DFT results

| crystal | symmetry | method | remark | result |
|---|---|---|---|---|
| tetragonal intermetallic VCr3Ir12 | P4/mmm, no. 123 | DFT (r2SCAN) | - | net magnetisation per formula unit 4.39 μB |
| tetragonal intermetallic Sc3CoAu2 | P4/mmm, no. 123 | vdW-DF-C09 | - | net magnetic moment 0.42 μB/formula unit |
| CsCrSb2S7 | C2 | hybrid DFT (HSE06) | another spin order may be lower | total spin moment 3.00 μB per formula unit |
| tetragonal intermetallic BaTl4 | I4/mmm, no. 139 | DFT (r2SCAN) | - | net moment 0.00 μB/formula unit |
| Mg3Ir2H4 | Cmmm | DFT-PBEsol | - | magnetic moment 0.00 μB per formula unit |
| trigonal praseodymium osmium phosphide (PrOs2P2) | P3221, no. 154 | DFT (r2SCAN) | 4f moments left out | net magnetic moment 0.00 μB per formula unit |
| orthorhombic cobalt silver fluoride (Co5AgF12) | Cmmm, no. 65 | PBE+U | another spin order may be lower | magnetic moment 3.51 μB per formula unit |
| Mg3InB | Pm-3m | DFT (r2SCAN) | - | magnetic moment 0.00 μB/formula unit |
| kotoite (Mg3B2O6) | - | DFT (r2SCAN) | - | magnetic moment per formula unit 0.00 μB |
| trigonal lithium scandium zirconium nitride (Li2Sc2Zr5N8) | P3m1, no. 156 | DFT (r2SCAN) | - | total magnetic moment 0.00 μB/formula unit |
| cubic iron oxide (Fe3O4) | Fd-3m, no. 227 | DFT (LDA) | not the ground state | magnetic moment per formula unit 6.00 μB |
| orthorhombic yttrium iron carbide (Y2Fe5C4) | Fmmm, no. 69 | DFT (r2SCAN) | - | total magnetic moment 2.67 μB/formula unit |
| Fe3WO6 | P1 | r2SCAN+U | the magnetic order is undecided | net moment 4.0 μB/formula unit |
| rhombohedral hafnium sulfide (HfS2) | R-3m, no. 166 | HSE06+D3 | - | magnetic moment per formula unit 0.00 μB |
| CaMgSi | Pnma | DFT (r2SCAN) | - | total spin moment per formula unit 0.00 μB |
| orthorhombic sodium cadmium selenide (Na2CdSe2) | Ibam, no. 72 | DFT-PBEsol | - | total magnetic moment per formula unit 0.00 μB |
| monoclinic rubidium chromium chloride (Rb2CrCl4) | P21/c, no. 14 | r2SCAN+U+rVV10 | - | total magnetic moment 0.00 μB/formula unit |
| cubic MgKBO3 | P213, no. 198 | DFT (r2SCAN) | - | total magnetic moment per formula unit 0.00 μB |
| trigonal magnesium indium uranium chloride (MgInUCl6) | P-31c, no. 163 | r2SCAN+U | - | net moment per formula unit 3.00 μB |
| triclinic TiO3H4F2 | P-1, no. 2 | r2SCAN+rVV10 | - | net moment 0.00 μB/formula unit |
| B2 ScIr | Pm-3m | HSE06+D3 | - | net magnetic moment 0.00 μB per formula unit |
| ScTi2NiO6 | R3 | DFT (r2SCAN) | another spin order may be lower | magnetic moment 1.0 μB per formula unit |
| RuCo6Ni | P4/mmm | DFT (r2SCAN) | another spin order may be lower | total magnetic moment per formula unit 13.60 μB |
| monoclinic intermetallic V5Mo4Al | C2/m, no. 12 | r2SCAN+rVV10 | - | total spin moment 0.00 μB per formula unit |